First-principles data

We ran r2SCAN+U on triclinic CuO₄W and found that its lowest optic-mode frequency ω_opt,min is 94 cm⁻¹.